First-principles data

crystal	symmetry	method	remark	ω_max(Γ) [cm⁻¹]
Au5InP	P4/mmm	GGA-PBEsol	without LO-TO splitting	201